First-principles data

When Li3Cu3Zn2Al6SeS13 (P2, no. 3) is calculated with HSE06 hybrid DFT, the unit cell volume (28 atoms) is 543.8 Å³.

When IrS2 (Pnma, no. 62) is calculated with MACE-MPA-0 (a learned potential that was trained on PBE), at its own relaxed structure and not DFT's, the unit cell volume is 417.1 Å³ and the number of formula units Z is 8.

When ordered LiTa0.5Nb0.5O3 (C2/c, no. 15) is calculated with MACE-MPA-0 (machine-learned potential), the unit cell volume is 505.9 Å³ and the number of atoms in the cell is 40.

When GaAl3PBi3 (Cm, no. 8) is calculated with DFT-LDA, the unit cell volume (16 atoms) is 451.9 Å³.

We ran r2SCAN meta-GGA on La2YThN4 (R-3m, no. 166) and found that its unit cell volume (hexagonal axes, Z = 3) is 415.0 Å³.

When LiNbP2 (R-3m, no. 166) is calculated with GGA-PBEsol, the unit cell volume (hexagonal axes, 12 atoms) is 195.2 Å³.

When MgCdZn2O4 (I-42m) is calculated with HSE06 hybrid DFT, the unit cell volume is 205.8 Å³ and the number of formula units Z is 2.

When PbZn2F6 (P-31m, no. 162) is calculated with r2SCAN meta-GGA, the unit cell volume (9 atoms) is 129.6 Å³.

When Cs2CaMg2Te4 (C2/m, no. 12) is calculated with r2SCAN meta-GGA, the unit cell volume (18 atoms) is 694.8 Å³.

We ran GGA-PBEsol on Pb5C3Ge2 (P3m1, no. 156) and found that its unit cell volume is 232.7 Å³ and its number of atoms in the cell is 10.

When Sc2O3 (R-3c, no. 167) is calculated with r2SCAN+D4, the unit cell volume (hexagonal axes, Z = 6) is 347.4 Å³ and the volume per atom is 11.58 Å³.

When CsK3Na2Bi2 (P3m1) is calculated with r2SCAN+rVV10, the unit cell volume is 327.8 Å³ and the number of formula units Z is 1.

When MnOF (C2/m, no. 12) is calculated with r2SCAN+U, the unit cell volume (12 atoms) is 133.8 Å³ and the volume per atom is 11.15 Å³.

When Ac4SbAs2N (I-42d, no. 122) is calculated with r2SCAN meta-GGA, the unit cell volume is 1021 Å³ and the number of atoms in the cell is 32.

We ran r2SCAN meta-GGA on α-cristobalite BeF2 (P41212, no. 92) and found that its unit cell volume (12 atoms) is 140.0 Å³ and its volume per atom is 11.67 Å³.

We ran CHGNet 0.3.0 (machine-learned potential) on HgAlO2 (R-3m, no. 166) and found that its unit cell volume (hexagonal axes, 12 atoms) is 141.6 Å³.